Calculated properties

| Compound | Symmetry | Theory | Result |
|---|---|---|---|
| Na$_2$ZrSb$_2$Se$_6$ | C2/m, #12 | r2SCAN+rVV10 | absolute value of the nuclear quadrupole coupling constant of zirconium 13.7 MHz; max. NQR freq. (Zr) 4.09 MHz; EFG tensor eigenvalue V$_{zz}$ for Sb 3.21 ×10²¹ V/m²; Sb quadrupolar asymmetry parameter η$_Q$ 0.40; absolute value of the nuclear quadrupole coupling constant of antimony 42.1 MHz; max. NQR freq. (Sb) 12.3 MHz |
| V2CrPt9 | P4/mmm | r2SCAN | absolute value of the nuclear quadrupole coupling constant of chromium 3.60 MHz; max. NQR freq. (Cr) 1.80 MHz |
| HgZn(AsO$_4$)(OH) | Pnma, #62 | r2SCAN | absolute value of the nuclear quadrupole coupling constant of hydrogen 0.259 MHz; max. NQR freq. (H) 0.196 MHz; EFG tensor eigenvalue V$_{zz}$ for As 4.37 ×10²¹ V/m²; As quadrupolar asymmetry parameter η$_Q$ 0.36; absolute value of the nuclear quadrupole coupling constant of arsenic 32.9 MHz; max. NQR freq. (As) 16.8 MHz |
| CuZnPdF6 | C2/c | r2SCAN+U | absolute value of the nuclear quadrupole coupling constant of zinc 8.38 MHz; max. NQR freq. (Zn) 2.46 MHz |
| lithium copper sulfide Li$_3$CuS$_2$ | Ibam, #72 | r2SCAN | absolute value of the nuclear quadrupole coupling constant of sulfur 7.26 MHz; max. NQR freq. (S) 3.63 MHz |
| rubidium copper nickel chloride RbCu$_2$NiCl$_8$ | P$\bar{3}$, #147 | r2SCAN+U+rVV10 | absolute value of the nuclear quadrupole coupling constant of copper 107 MHz; max. NQR freq. (Cu) 53.5 MHz; EFG tensor eigenvalue V$_{zz}$ for Ni -0.39 ×10²¹ V/m²; Ni quadrupolar asymmetry parameter η$_Q$ 0.00; absolute value of the nuclear quadrupole coupling constant of nickel 1.54 MHz; max. NQR freq. (Ni) 0.772 MHz |
| KNaCeSe3 | P21/m | r2SCAN+rVV10 | absolute value of the nuclear quadrupole coupling constant of sodium 0.339 MHz; max. NQR freq. (Na) 0.188 MHz; EFG tensor eigenvalue V$_{zz}$ for Ce 6.67 ×10²¹ V/m²; Ce quadrupolar asymmetry parameter η$_Q$ 0.29 |
| magnesium palladium silicide MgPd$_2$Si | Cmcm, #63 | r2SCAN | absolute value of the nuclear quadrupole coupling constant of palladium 63.6 MHz; max. NQR freq. (Pd) 19.0 MHz; EFG tensor eigenvalue V$_{zz}$ for Si -2.52 ×10²¹ V/m²; Si quadrupolar asymmetry parameter η$_Q$ 0.73 |
| Ca$_2$MnO$_3$(PO$_4$) | Cm, #8 | r2SCAN+U | absolute value of the nuclear quadrupole coupling constant of manganese 19.3 MHz; max. NQR freq. (Mn) 5.63 MHz; EFG tensor eigenvalue V$_{zz}$ for P 4.31 ×10²¹ V/m²; P quadrupolar asymmetry parameter η$_Q$ 0.13 |
| ZrTaRh$_2$ intermetallic | Amm2, #38 | r2SCAN | absolute value of the nuclear quadrupole coupling constant of tantalum 276 MHz; max. NQR freq. (Ta) 55.4 MHz |
| Zn(VO)$_2$(PO$_4$)$_2$ | Fdd2, #43 | r2SCAN+U | absolute value of the nuclear quadrupole coupling constant of vanadium 6.60 MHz; max. NQR freq. (V) 1.37 MHz; EFG tensor eigenvalue V$_{zz}$ for P 1.33 ×10²¹ V/m²; P quadrupolar asymmetry parameter η$_Q$ 0.42 |
| Y$_8$ZnGe$_3$Te$_4$ | R$\bar{3}$m, #166 | r2SCAN+rVV10 | absolute value of the nuclear quadrupole coupling constant of germanium 13.0 MHz; max. NQR freq. (Ge) 2.05 MHz |
| lithium gallium fluoride LiGaF$_4$ | Cmmm, #65 | r2SCAN | absolute value of the nuclear quadrupole coupling constant of gallium 34.8 MHz; max. NQR freq. (Ga) 18.5 MHz |
| nickel chromium selenide Ni$_2$CrSe$_4$ | P$\bar{1}$, #2 | r2SCAN | absolute value of the nuclear quadrupole coupling constant of chromium 3.49 MHz; max. NQR freq. (Cr) 1.81 MHz |
| lithium manganese bromide Li$_2$MnBr$_6$ | P$\bar{3}$1m, #162 | r2SCAN+U+rVV10 | absolute value of the nuclear quadrupole coupling constant of manganese 0.468 MHz; max. NQR freq. (Mn) 0.140 MHz; EFG tensor eigenvalue V$_{zz}$ for Br 40.5 ×10²¹ V/m²; Br quadrupolar asymmetry parameter η$_Q$ 0.09; absolute value of the nuclear quadrupole coupling constant of bromine 302 MHz; max. NQR freq. (Br) 151 MHz |
| C$_{12}$H$_{11}$Cl$_2$MnN$_5$O | Cc, #9 | r2SCAN+rVV10 | absolute value of the nuclear quadrupole coupling constant of oxygen 8.03 MHz; max. NQR freq. (O) 2.29 MHz |
| chromium palladium arsenide Cr$_2$Pd$_8$As | Immm, #71 | r2SCAN | absolute value of the nuclear quadrupole coupling constant of arsenic 82.4 MHz; max. NQR freq. (As) 42.8 MHz |
| lanthanum ruthenium germanide La$_6$RuGe$_2$ | P$\bar{6}$2m, #189 | r2SCAN | absolute value of the nuclear quadrupole coupling constant of germanium 3.07 MHz; max. NQR freq. (Ge) 0.511 MHz |
| ZnMnS2 | P3m1 | r2SCAN | absolute value of the nuclear quadrupole coupling constant of manganese 4.17 MHz; max. NQR freq. (Mn) 1.17 MHz |
| potassium metaarsenite | Pbcm, #57 | r2SCAN | absolute value of the nuclear quadrupole coupling constant of arsenic 239 MHz; max. NQR freq. (As) 121 MHz |
| BaGa2Bi2 | I4/mmm | r2SCAN+rVV10 | absolute value of the nuclear quadrupole coupling constant of gallium 30.2 MHz; max. NQR freq. (Ga) 15.1 MHz; EFG tensor eigenvalue V$_{zz}$ for Bi -56.0 ×10²¹ V/m²; Bi quadrupolar asymmetry parameter η$_Q$ 0.00; absolute value of the nuclear quadrupole coupling constant of bismuth 572 MHz; max. NQR freq. (Bi) 95.3 MHz |
| rubidium indium titanium iodide Rb$_2$InTiI$_6$ | P$\bar{1}$, #2 | r2SCAN+U+rVV10 | absolute value of the nuclear quadrupole coupling constant of indium 25.1 MHz; max. NQR freq. (In) 3.89 MHz; EFG tensor eigenvalue V$_{zz}$ for Ti 7.51 ×10²¹ V/m²; Ti quadrupolar asymmetry parameter η$_Q$ 0.17; absolute value of the nuclear quadrupole coupling constant of titanium 44.9 MHz; max. NQR freq. (Ti) 9.58 MHz |
| lanthanum copper scandium selenide La$_2$CuScSe$_5$ | Cmc2$_1$, #36 | r2SCAN | absolute value of the nuclear quadrupole coupling constant of scandium 12.3 MHz; max. NQR freq. (Sc) 2.58 MHz |
| lanthanum palladium zinc arsenide La$_2$Pd$_4$ZnAs$_3$ | P$\bar{4}$m2, #115 | r2SCAN | absolute value of the nuclear quadrupole coupling constant of zinc 0.797 MHz; max. NQR freq. (Zn) 0.239 MHz |